When vanadium phosphide [No. 109] is calculated with HSE06, the calculated band gap E_g is 0.00 eV.